[HISS] cubic RuMn4Ta in F-43m, biaxially strained by +2% in the (111) plane, cell otherwise fixed: density of states within about 0.2 eV of the Fermi energy = 0.487 states/eV per atom, ΔE vs. the undeformed cell = 19.38 meV/atom, average in-plane stress (tensile positive) = 12.15 GPa
[r2SCAN+rVV10] MnTa2Se2S4 in Cc: N(EF) with SOC = 0.50 per eV per atom
[r2SCAN+U] tetragonal CrLaSrO4 in I4mm, T = 300 K: cutoff frequency for 50% of the phonon heat transport = 65 cm-1, cutoff frequency for 90% of the phonon heat transport = 348 cm-1
[DFT (r2SCAN)] monoclinic Pb2SrBaTe4 in P2/m: effective mass of electrons = 0.23 m₀
[DFT (r2SCAN)] orthorhombic Ga2Ag5Sr in Immm: small-sphere absorption in water over the 400–700 nm range = 31 μm²/μm³, small-sphere absorption in water over the 700–1350 nm range = 3.6 μm²/μm³
[HSE06+BSE] CdI2-type silicon disulfide: Eb (lowest direct exciton) = 0.390 eV
[r2SCAN+U] Ba3Nb2MoO9 in P-3m1: rms vibrational amplitude of barium along a single axis at T = 0 K = 0.036 angstrom, rms vibrational amplitude of niobium along a single axis at T = 0 K = 0.030 angstrom, rms vibrational amplitude of molybdenum along a single axis at T = 0 K = 0.030 angstrom, rms vibrational amplitude of oxygen along a single axis at T = 0 K = 0.057 angstrom
[r2SCAN+rVV10] triclinic C29H29NO8S2 in P1: modulus of rigidity (G) = 3.5 GPa, Young's modulus (Y) = 9.5 GPa, transverse contraction ratio = 0.37, density = 1.44 g/cc, hydrostatic bulk modulus = 12.0 GPa, A^U = 3.9